compound & symmetry & system & method & remark & result \\
\hline
rock-salt PbTe & Fm-3m & Te vacancy, in the growth that favours it most & r2SCAN+rVV10 with HSE06 band edges & further charges may be stable & formation energy with Fermi level at valence band top (charge +2) -0.01 eV; formation energy with Fermi level at valence band top (charge +1) 0.74 eV; formation energy with Fermi level at valence band top (charge 0) 1.36 eV \\
monoclinic BaO9S3 & P21 & - & DFT (r2SCAN) & - & largest Pockels coefficient 2.92 pm/V; largest n3r 11.1 pm/V; largest n3r over the permittivity along the field 1.86 pm/V \\